Simulation summary

At the DFT (PBEsol) level, TiTaRhAl (space group P4mm) shows a formation energy of -0.45 eV/atom.

According to DFT (r2SCAN), Ba2 Lu1 O6 Pa1 (space group I4/m, No. 87) has a formation energy of -3.65 eV/atom.

At the r2SCAN+U+rVV10 level, Cl4 Mn3 O2 Zn1 (space group C2, No. 5) shows a formation energy of -1.63 eV/atom.

According to PET-OMAD-S (machine-learned potential), C4 Hf3 Ta1 (space group Pm-3m, No. 221) has a formation energy of -0.97 eV/atom.

According to DFT (PBE), O6 Sc1 V1 Y2 (space group P2_1/c, No. 14) has a formation energy of -3.20 eV/atom.

At the DFT (PBE) level, Si4 V1 W1 (space group Cmmm, No. 65) (remark: doubtful: it includes the strain energy of another functional's geometry) shows a formation energy of -0.40 eV/atom.

According to r2SCAN+rVV10, LiSbF6 (space group R-3) has a formation energy of -2.78 eV/atom.

According to r2SCAN+rVV10, Ag1 Bi6 S9 (space group C2/m, No. 12) has a formation energy of -0.38 eV/atom.

According to hybrid DFT (HSE06), Cd1 O2 Sr1 (space group Pmmm, No. 47) has a formation energy of -1.88 eV/atom.

According to DFT (r2SCAN), Mg2 O6 Os1 Sc1 (space group C2/m, No. 12) has a formation energy of -2.45 eV/atom.

According to DFT (r2SCAN), ScBe (space group Pm-3m) has a formation energy of -0.06 eV/atom.

At the DFT (r2SCAN) level, Ag2 In1 Y2 (space group I4/mmm, No. 139) shows a formation energy of -0.43 eV/atom.

According to DFT (r2SCAN), RaHf4S8 (space group R3m) has a formation energy of -1.92 eV/atom.

According to hybrid DFT (HSE06), Bi1 Br1 Ca1 O2 (space group Cmcm, No. 63) has a formation energy of -1.96 eV/atom.

According to DFT (r2SCAN), B6 Co9 La1 Mn3 (space group R3m, No. 160) has a formation energy of -0.29 eV/atom.

According to DFT (PBEsol), Al1 Ge1 Ti3 (space group Pm-3m, No. 221) has a formation energy of 0.25 eV/atom.

According to DFT (r2SCAN), KTa(BO3)2 (space group R-3c) has a formation energy of -2.77 eV/atom.

According to DFT-LDA, As2 Ga2 In1 Sb1 (space group I-4m2, No. 119) (remark: doubtful: it includes the strain energy of another functional's geometry) has a formation energy of -0.19 eV/atom.

According to DFT (PBEsol), Ba1 O4 V1 Zn1 (space group I4mm, No. 107) (remark: doubtful: it includes the strain energy of another functional's geometry) has a formation energy of -2.02 eV/atom.

At the r2SCAN+D4 level, C8 N4 S8 (space group P-1, No. 2) shows a formation energy of 0.46 eV/atom.

According to DFT (r2SCAN), Au3 Ir1 Lu4 (space group Pmm2, No. 25) (treated as non-magnetic) has a formation energy of -0.94 eV/atom.

At the DFT (r2SCAN) level, TiCu3 (space group Pmmn) shows a formation energy of -0.10 eV/atom.

According to vdW-DF-cx, MgAl2H8 (space group P2) has a formation energy of 0.00 eV/atom. In experiments on MgAl2H8 (P-3m1), the formation enthalpy is -23.1 kcal/mol.

According to DFT (PBEsol), ordered AgIn0.5Ga0.5 (space group P4/mmm, No. 123) has a formation energy of 0.01 eV/atom.

According to r2SCAN+U, Cr2 O7 V1 (space group P1, No. 1) has a formation energy of -2.02 eV/atom.

At the r2SCAN+D4 level, F3 I1 Ti1 (space group P4/nmm, No. 129) shows a formation energy of -2.91 eV/atom.

According to DFT (PBEsol), Ca1 Rh2 Si2 (space group I4/mmm, No. 139) has a formation energy of -1.02 eV/atom.

At the r2SCAN+rVV10 level, Tl2MgS2 (space group Ibam) shows a formation energy of -0.81 eV/atom.

At the HSEsol level, Ag1 K1 S1 (space group P-6m2, No. 187) shows a formation energy of -0.74 eV/atom.

According to r2SCAN+rVV10, Br2 Fr2 I4 Te1 (space group I4/mmm, No. 139) has a formation energy of -1.03 eV/atom.

At the DFT (r2SCAN) level, Ir2 Tc1 (space group Cmcm, No. 63) shows a formation energy of -0.25 eV/atom.

According to DFT (r2SCAN), Ca1 Co1 Si2 (space group Cmcm, No. 63) has a formation energy of -0.47 eV/atom.